DFT results

Formula; Space group; System; Functional; Remark; Result
Co2 Ga2 La1; I4/mmm, no. 139; -; DFT-r2SCAN; The state that began with all its spins parallel has lost its moments, and lies 77 meV per spin above this order in r2SCAN, which is far less than parallel spins do in the model. So its spins don't follow the model, and none of these values can be relied on; "AFM–PM transition temperature TN 441 K; magnetic transition temperature (MFA) 707 K; Weiss temperature -849 K; spin wave (SW) bandwidth WSW 416 meV; highest magnon speed 140 km s⁻¹"
Ga1 Mn1 Si1; I4/mmm, no. 139; -; DFT-r2SCAN; -; electronic DOS at the Fermi energy 0.42 per eV per atom
Cu1 In2 Y1; I4/mmm, no. 139; -; DFT-r2SCAN; -; electronic DOS at the Fermi energy 0.28 per eV per atom
F-43m BP(110) on Pm-3m Rb3AuO(110); -; -; r2SCAN+rVV10; -; "separation work 0.517 J/m²; shortest film–substrate distance 3.42 Å"
B2 Fe5 Si1 W2; P4/mbm, no. 127; neutral Si vacancy, in the silicon-rich limit; DFT-r2SCAN; -; "E_f (unrelaxed) 2.81 eV; ΔM_net 0.0 μ_B"
Au1 In1 Pd2 Sc4; R-3m, no. 166; -; DFT-r2SCAN; -; density of states at the Fermi level with spin-orbit coupling 0.63 per eV per atom
L12-ordered CoPd3; -; -; DFT-r2SCAN; -; "ħω_p (intraband, unscreened) 6.26 eV; lowest plasmon energy 7.73 eV; plasmonic quality factor −ε1/ε2 at 633 nm 0.56; solar energy absorption of an opaque layer 30 %; light transmittance τv of a 10 nm layer 20 %; mean imaginary part of the interband dielectric function from 800 to 2500 nm 36"
Ti2PtAl; F-43m; -; DFT-r2SCAN; -; m(Pt) 0.08 μ_B